Computed values

Crystal	Symmetry	Method	Signed spin polarisation of the current (majority +, minority −) [%]	min. plasma freq. over all directions [eV]	Intraband plasma frequency maximised over crystal directions [eV]	ρλ figure of merit [10⁻¹⁶ Ω m²]	Best-axis resistivity scaling figure of merit ρ0 × λ [10⁻¹⁶ Ω m²]	ρλ along the worst axis [10⁻¹⁶ Ω m²]
rhombohedral Zr-Co-Al compound Zr2CoAl3	R-3m	DFT (r2SCAN)	0.00	2.31	2.96	23.4	17.7	27.9